InBr (Cmcm, orthorhombic); r2SCAN+rVV10; unit-cell volume 248.9 Å³; number of atoms in the cell 8
Ag2Cu3Ge (R-3m); r²SCAN; cell volume V (hexagonal axes) 253.8 Å³; number of formula units Z 3